Cl5O2U2 (100) surface [Cmmm, No. 65], 2 Cl termination above U2O2Cl
functional: r2SCAN
γ_surf: 0.13 J m-2

B6Ba [Pm-3m, No. 221]
functional: HSE06 + spin-orbit coupling
undoped conductivity σ divided by scattering time τ at 300 K: 0.0016 ×10¹⁸ per Ω m s
undoped conductivity σ divided by scattering time τ at 600 K: 0.20 ×10¹⁸ per Ω m s
undoped conductivity σ divided by scattering time τ at 900 K: 1.3 ×10¹⁸ per Ω m s

Mo2NiPt [Pmmn, No. 59]
functional: r2SCAN
Mo 4d partial density of states at the Fermi level per eV per Mo atom: 0.84
Ni 3d partial density of states at the Fermi level per eV per Ni atom: 0.76
Pt 5d partial density of states at the Fermi level per eV per Pt atom: 0.48

C2CsInS6 [R-3, No. 148]
functional: HSE06
theoretical bandgap energy: 1.61 eV